{"formula": "K2Y2PuS6", "sg": "C2/m", "xc": "r2SCAN+rVV10", "energy above the hull (EAH) [meV atom⁻¹]": 33, "cohesive energy per atom [eV atom⁻¹]": 5.04, "crystal density [g cm⁻³]": 3.77, "DFT+SOC formation energy [eV atom⁻¹]": -2.082}
{"formula": "Cs2AgAlAs2", "sg": "Ibam", "xc": "r2SCAN+rVV10", "energy above the hull (EAH) [meV atom⁻¹]": 35, "cohesive energy per atom [eV atom⁻¹]": 3.01, "crystal density [g cm⁻³]": 5.33}
{"formula": "In5P3S3", "sg": "Pmm2", "xc": "r2SCAN+rVV10", "energy above the hull (EAH) [meV atom⁻¹]": 42, "cohesive energy per atom [eV atom⁻¹]": 3.51, "crystal density [g cm⁻³]": 4.39}
{"formula": "Na3VS4", "sg": "P-421c", "xc": "r²SCAN", "energy above the hull (EAH) [meV atom⁻¹]": 0.0, "cohesive energy per atom [eV atom⁻¹]": 3.71, "crystal density [g cm⁻³]": 2.29}